AuRbSeTe2 (space group C2/c) by PBEsol -> unit cell volume 661.7 Å³, number of atoms in the cell 20, volume per atom 33.08 Å³
Ni4BaAs3 (space group P4/mmm) by r2SCAN -> unit cell volume (8 atoms) 139.5 Å³
In2Sn3Se6 (space group P-31m) by r2SCAN -> unit cell volume 303.7 Å³, number of formula units Z 1
La2Si4CN6 (space group Pnma) by r2SCAN+rVV10 -> unit cell volume 641.2 Å³, number of atoms in the cell 52, volume per atom 12.33 Å³
AlGaAs2 (space group P3m1) by PET-OMat-S (machine-learned potential) -> unit cell volume 284.0 Å³, number of formula units Z 3
Na2Be2AsP (space group P4mm) by r2SCAN -> unit cell volume (6 atoms) 98.64 Å³, volume per atom 16.44 Å³
SnO (space group P212121) by r2SCAN -> unit cell volume 315.0 Å³, number of formula units Z 8
GaInPSb (space group R3m) by PBE -> unit cell volume (hexagonal axes) 337.6 Å³, number of formula units Z 3
UO2(NO3)2·6H2O (space group Cmc21) by r2SCAN+rVV10 -> unit cell volume (Z = 4) 1104 Å³
Mn2WB4 (space group Immm) by r2SCAN -> unit cell volume 119.4 Å³, number of formula units Z 2
HgNa2SiTe4 (space group I-42m) by LDA -> unit cell volume 533.1 Å³, number of formula units Z 2
tetragonal Fe3B (space group I-4) by r2SCAN -> unit cell volume (32 atoms) 316.2 Å³
Ba2Sc2O5 (space group Ima2) by r2SCAN -> unit cell volume (36 atoms) 587.2 Å³
B1 LuTe by PBE -> unit cell volume 220.6 Å³, number of formula units Z 4
GaAl (space group Pm-3m) by MACE-MPA-0 (machine-learned potential) -> unit cell volume (2 atoms) 35.39 Å³, volume per atom 17.70 Å³
MnY4N5 (space group P-1) by r2SCAN -> unit cell volume (Z = 4) 552.0 Å³